DFT results

| compound | space group | method | result |
|---|---|---|---|
| Hg2AsBr | P3m1, no. 156 | PET-OMAD-S (machine-learned potential) | unit cell volume (4 atoms) 107.1 Å³ |
| Sc3Pd2Al3Ga | P-6 | PBEsol | unit cell volume 156.4 Å³; number of formula units Z 1; volume per atom 17.37 Å³ |